Simulation summary

Lu$_{3}$Au$_{3}$Bi$_{4}$ in I$\bar{4}$3d, no. 220, temperature: 300, mass of: Lu, mass: 150.4
functional: Boltzmann equation in the hybrid HSE06, with Lu's mass set to 150.4
⟨κ$_{l}$⟩ (300 K, BTE, HSE06, one element assigned a different mass): 0.89 W m⁻¹ K⁻¹
maximum directional κ$_{lat}$ at room temperature from the phonon BTE with HSE06 force constants and an artificial mass for one element: 0.89 W m⁻¹ K⁻¹
lattice thermal conductivity along the least conductive direction at room temperature (BTE, HSE06, atomic mass of one element changed): 0.89 W m⁻¹ K⁻¹
lattice thermal conductivity anisotropy ratio κ$_{max}$/κ$_{min}$ at room temperature (BTE, HSE06, one element's mass changed): 1.00
average isotopically pure lattice thermal conductivity at room temperature (BTE, HSE06, atomic mass of one element changed): 0.89 W m⁻¹ K⁻¹
average phonon linewidth-to-frequency ratio at room temperature from the HSE06 Boltzmann transport equation with the mass of one element altered: 2.19 %